When AuIn8Sn2 (C2/m) is calculated with r2SCAN, the Au 5d PDOS at E_F (states/eV/Au atom) is 0.073, the In 5s PDOS at E_F (states/eV/In atom) is 0.13, the In 5p PDOS at E_F (states/eV/In atom) is 0.31, the Sn 5s PDOS at E_F (states/eV/Sn atom) is 0.084 and the Sn 5p PDOS at E_F (states/eV/Sn atom) is 0.37.
When Bi2GeTe4(0001) (R-3m)/InP(111)B (F-43m) is calculated with r2SCAN+rVV10, the ideal work of separation is 0.428 J m⁻² and the shortest distance across the interface is 3.16 Å.
When RbCeNiS3 (Cmcm) is calculated with r2SCAN+rVV10, the Rb 4p PDOS per atom integrated over occupied states is 6.0, the occupied Rb 4p band center relative to the valence band maximum is -10.88 eV, the Ce 5d PDOS per atom integrated over occupied states is 2.2, the Ce 4f PDOS per atom integrated over occupied states is 1.1, the occupied Ce 4f band center relative to the valence band maximum is -1.06 eV and the Ni 3d PDOS per atom integrated over occupied states is 8.6.
We ran r2SCAN on Ti2Pd2Au3 (C2/m) and found that its L* is 79, its a* (CIELAB colour) is -1, its CIELAB yellow-blue coordinate b* is 3 and its C*_ab is 3.
We ran HSE06 on Ba2CuO2F2 (I4/mmm) and found that its calculated band gap is 1.92 eV.
When Sc6MoO12 (R-3) is calculated with G0W0@r2SCAN (with r2SCAN's spin-orbit coupling added), the calculated direct bandgap E_g,dir (G0W0 with SOC) is 4.13 eV and the calculated E_g,dir − E_g (G0W0+SOC) is 0.05 eV.
We ran HSE06 on GdIr3Pt2 (P6/mmm) and found that its ΔE_f is -0.52 eV per atom.
When TiSi2C3 (P3m1) (under 6 GPa) is calculated with r2SCAN, the average volume per atom is 10.9 Å³/atom.
When the (10-1) surface of PdTe5 (P2/m) (ending in half a plane of Te over Te and PdTe2) is calculated with r2SCAN+rVV10, the displacement of surface tellurium atoms away from the middle of the slab is -0.25 Å.
We ran HSE06 on Nb3SiTe6 (Pnma) and found that its largest sphere-integrated Nb moment magnitude is 0.39 Bohr magnetons.
We ran r2SCAN on HfS2 (Fd-3m) and found that its α_e is 1.27, its conduction-band polaron binding energy is 43 meV, its electron polaron mass is 0.44 m_e, its Frohlich coupling strength for holes is 1.93, its h⁺ polaron binding energy is 67 meV and its polaron-renormalized hole effective mass is 1.3 m_e.
We ran PBEsol on HfNb2CN2 (I4mm) and found that its density of electronic states g(E) within roughly 0.2 eV on either side of the Fermi level is 0.308 states/eV per atom, its G_H is 168.9 GPa, its polycrystalline Young's modulus (Hill) is 426.0 GPa, its elastic modulus C11 is 549.4 GPa, its elastic modulus C12 is 279.2 GPa and its elastic modulus C13 is 123.2 GPa.